Computed values

AsCuN2 [#5] was studied in r2SCAN meta-GGA, where its density of electronic states g(E) within roughly 0.4 eV on either side of the Fermi level equals 0.422 states/eV per atom and its E − E(I-42d ordering) equals 138.7 meV atom⁻¹. Within HSE06 hybrid DFT, Al3Bi2GaN2 [#35] (on the lattice of GaAl3N2Sb2) is found to have a calculated band gap of 0.0 eV. GaO8Sb2Tl [#65] was studied in r2SCAN meta-GGA, where its electric field gradient (EFG) V_zz at antimony nuclei equals 10.8 ×10²¹ V/m², its Sb quadrupolar asymmetry parameter η_Q equals 0.65, its absolute value of the nuclear quadrupole coupling constant of antimony equals 142 MHz and its max. NQR freq. (Sb) equals 39.8 MHz. Within r2SCAN meta-GGA, ordered Hf0.75Zr0.25O2 [#2] is found to have an average electronic permittivity ε_el of 4.60, an average static dielectric constant of 17.7, an average polar phonon energy of 81 meV and a mean energy of the phonon modes ⟨E_ph⟩ of 46 meV. BMg2Pt6 [#123] was studied in r2SCAN+SOC, where its density of electronic states g(E) within roughly 0.4 eV on either side of the Fermi level equals 0.501 states/eV per atom. Experimentally, Co3Pt (P63/mmc) has a saturation magnetisation of 1.38 T (hexagonal, 298 K). D019 Co3Pt [P63/mmc] was studied in r2SCAN meta-GGA, where its maximum local magnetic moment equals 2.04 μ_B, its μ_0M equals 1.47 T, its magnitude of the spin polarization at the Fermi level equals 43 % and its energy by which FM order is favored over the best competing order equals 98 meV per magnetic atom. ErRbS2 [#166] was studied in HSE06 hybrid DFT, where its net magnetic moment μ equals 0.8 Bohr magnetons per atom. LiIrF6 [R-3] was studied in r2SCAN meta-GGA, where its ΔE to next VB (same spin) equals 0.03 eV. Within r2SCAN+rVV10, 121Sb Mössbauer spectroscopy of AsClS4Sb2 [#12] is found to have a ⟨δ⟩ relative to InSb of -6.14 mm/s. In2SSiTe2 [#156] was studied in PET-MAD-S 1.6 (machine-learned potential), where its E_form equals -0.2 eV per atom.